Calculated properties

- KCaCl3 (space group Cmcm): r²SCAN+rVV10 electron density-of-states effective mass 1.0 m_e, N$_c$ at 300 K 2.5e+19 per cm³, gap to the next-higher conduction band 0.12 eV, effective mass (holes) 3.1 m_e, hole DOS mass m$_{dh}$ 2.7 m_e, N$_v$ at 300 K 1.1e+20 per cm³
- monoclinic Tl$_2$CePuS$_4$ (space group #10): r²SCAN+rVV10 electron density-of-states effective mass 6.7 m_e, N$_c$ at 300 K 4.3e+20 per cm³, energy separation to the next conduction band of the same spin 0.06 eV, hole DOS mass m$_{dh}$ 27 m_e, N$_v$ at 300 K 3.6e+21 per cm³, E(VB) − E(VB−1) in the spin channel of the valence-band maximum 0.55 eV
- orthorhombic KHg(CN)$_2$I (space group #63): r²SCAN+rVV10 electron density-of-states effective mass 1.9 m_e, N$_c$ at 300 K 6.8e+19 per cm³, gap to the next-higher conduction band 0.63 eV, effective mass (holes) 0.93 m_e, hole DOS mass m$_{dh}$ 1.6 m_e, N$_v$ at 300 K 5e+19 per cm³
- orthorhombic Rb$_2$CdTiS$_4$ (space group #59): r²SCAN+rVV10 electron density-of-states effective mass 1.8 m_e, N$_c$ at 300 K 5.8e+19 per cm³, gap to the next-higher conduction band 0.04 eV, effective mass (holes) 1.7 m_e, hole DOS mass m$_{dh}$ 1.8 m_e, N$_v$ at 300 K 5.9e+19 per cm³